* EuY2TaO7 in Cmcm: r2SCAN shifted to the HSE06 gap refractive index at 589 nm (along a) 2.00, refractive index at 589 nm (along b) 1.99, refractive index at 589 nm (along c) 1.98
* TmSm2Rb3Te6 in C2/m: r2SCAN+rVV10 shifted to the HSE06 gap refractive index at 589 nm (perpendicular to the ab plane) 2.58, refractive index at 589 nm (along b) 2.87, refractive index at 589 nm (along a) 2.87
* lithium zinc germanate in Pmn21: r2SCAN shifted to the HSE06 gap refractive index at 589 nm (along a) 1.76, refractive index at 589 nm (along b) 1.74, refractive index at 589 nm (along c) 1.75
* PuBaTl2Cl8 in P2/m: r2SCAN+rVV10 shifted to the HSE06 gap refractive index at 589 nm (nearly perpendicular to the ab plane) 1.92, refractive index at 589 nm (along b) 2.04, refractive index at 589 nm (at 9° from a) 2.05
* ZnSr3O4 in Cmmm: r2SCAN shifted to the HSE06 gap refractive index at 589 nm (along a) 1.96, refractive index at 589 nm (along b) 1.96, refractive index at 589 nm (along c) 1.99
* PuBiBa2O6 in C2/m: r2SCAN shifted to the HSE06 gap refractive index at 589 nm (at 22° from b) 2.49, refractive index at 589 nm (at 26° from a) 2.52, refractive index at 589 nm (at 18° from c) 2.53
* Rb3H3P2O8 in C2/m: r2SCAN shifted to the HSE06 gap refractive index at 589 nm (along b) 1.53, refractive index at 589 nm (at 34° from a) 1.54, refractive index at 589 nm (at 16° from c) 1.58
* C24H20O4PRe in I-4: r2SCAN+rVV10 shifted to the HSE06 gap refractive index at 589 nm (across c) 1.90, refractive index at 589 nm (along c) 1.83
* CaCs4Cl6 in R-3c: r2SCAN+rVV10 shifted to the HSE06 gap refractive index at 589 nm (across c) 1.63, refractive index at 589 nm (along c) 1.64
* CuYPbTe3 in Cmcm: r2SCAN shifted to the HSE06 gap + spin-orbit coupling refractive index at 589 nm (along a) 4.63, refractive index at 589 nm (along b) 4.52, refractive index at 589 nm (along c) 4.02
* C4H20B6N2O14 in P-1: r2SCAN+rVV10 shifted to the HSE06 gap refractive index at 589 nm (at 52° from a) 1.50, refractive index at 589 nm (at 18° from c) 1.56, refractive index at 589 nm (at 31° from b) 1.58
* Mo3TlCs2F12 in C2/m: r2SCAN+U shifted to the HSE06 gap refractive index at 589 nm (at 50° from c) 1.62, refractive index at 589 nm (along b) 1.62, refractive index at 589 nm (at 13° from a) 1.66
* Pb2Cu10O16Se4Cl7 in Cm: r2SCAN+rVV10 shifted to the HSE06 gap refractive index at 589 nm (along b) 2.01, refractive index at 589 nm (at 48° from c) 2.05, refractive index at 589 nm (at 28° from a) 2.13
* Ba5OSe4 in I4: r2SCAN+rVV10 shifted to the HSE06 gap refractive index at 589 nm (across c) 2.28, refractive index at 589 nm (along c) 2.29
* Sn2Na2RbBr7 in Imm2: r2SCAN+rVV10 shifted to the HSE06 gap refractive index at 589 nm (along a) 2.64, refractive index at 589 nm (along b) 2.36, refractive index at 589 nm (along c) 2.53
* CuMn3Cl8 in C2/m: r2SCAN+U+rVV10 shifted to the HSE06 gap refractive index at 589 nm (along b) 1.93, refractive index at 589 nm (at 10° from c) 1.94, refractive index at 589 nm (nearly perpendicular to the bc plane) 2.18
* ThAsO4Br in C2/m: r2SCAN shifted to the HSE06 gap refractive index at 589 nm (along b) 1.83, refractive index at 589 nm (along c) 1.94, refractive index at 589 nm (perpendicular to the bc plane) 1.99
* Hf2ON2 in P1: r2SCAN shifted to the HSE06 gap refractive index at 589 nm (at 34° from a) 2.57, refractive index at 589 nm (at 33° from b) 2.58, refractive index at 589 nm (at 40° from c) 2.60
* Cs2In6Ge3Te14 in P-3m1: r2SCAN+rVV10 shifted to the HSE06 gap refractive index at 589 nm (across c) 3.29, refractive index at 589 nm (along c) 3.21
* Ce2P3N7 in C2/c: r2SCAN shifted to the HSE06 gap refractive index at 589 nm (at 44° from a) 2.14, refractive index at 589 nm (at 22° from c) 2.17, refractive index at 589 nm (along b) 2.28
* UGaCl6 in C2/m: r2SCAN+rVV10 shifted to the HSE06 gap refractive index at 589 nm (along b) 2.00, refractive index at 589 nm (at 48° from c) 2.32, refractive index at 589 nm (at 34° from a) 2.68
* Ni2In-type SrF2 in P63/mmc: r2SCAN shifted to the HSE06 gap refractive index at 589 nm (across c) 1.55, refractive index at 589 nm (along c) 1.52; vs measured: SrF2 (Fm-3m): refractive index 1.438 (at 589 nm, 298 K); SrF2 (phase not stated): refractive index 1.435 (at 589 nm, 8-coordinate polymorph)
* Pa2CaS6 in P-31m: r2SCAN+rVV10 shifted to the HSE06 gap refractive index at 589 nm (across c) 2.74, refractive index at 589 nm (along c) 2.46
* PbK2GeCl6 in R3: r2SCAN shifted to the HSE06 gap + spin-orbit coupling refractive index at 589 nm (across c) 2.02, refractive index at 589 nm (along c) 1.96
* FrIF2 in R-3m: r2SCAN shifted to the HSE06 gap refractive index at 589 nm (across c) 1.54, refractive index at 589 nm (along c) 1.75
* AlBa2GeP in P21/m: r2SCAN+rVV10 shifted to the HSE06 gap refractive index at 589 nm (along b) 3.63, refractive index at 589 nm (at 4° from c) 3.21, refractive index at 589 nm (nearly perpendicular to the bc plane) 3.47
* Tl2RaPo2 in R-3m: r2SCAN+rVV10 shifted to the HSE06 gap refractive index at 589 nm (across c) 4.52, refractive index at 589 nm (along c) 3.86
* FeHo7I12 in R-3: r2SCAN+rVV10 shifted to the HSE06 gap refractive index at 589 nm (across c) 2.76, refractive index at 589 nm (along c) 2.72
* 6R-lead iodide: r2SCAN shifted to the HSE06 gap + spin-orbit coupling refractive index at 589 nm (across c) 3.04, refractive index at 589 nm (along c) 2.79; vs measured: PbI2 (P-3m1): refractive index 2.8 (at 589 nm, in the basal plane), refractive index 2.13 (at 589 nm, along c)
* In2Ba3As4 in C2/m: r2SCAN+rVV10 shifted to the HSE06 gap refractive index at 589 nm (at 16° from c) 3.98, refractive index at 589 nm (along b) 3.85, refractive index at 589 nm (at 50° from a) 3.97
* LuNaP2S6 in P-1: r2SCAN shifted to the HSE06 gap refractive index at 589 nm (at 47° from a) 2.29, refractive index at 589 nm (at 43° from a) 2.38, refractive index at 589 nm (at 37° from c) 2.52
* Ca4NH5 in Immm: r2SCAN shifted to the HSE06 gap refractive index at 589 nm (along a) 2.07, refractive index at 589 nm (along b) 2.02, refractive index at 589 nm (along c) 2.05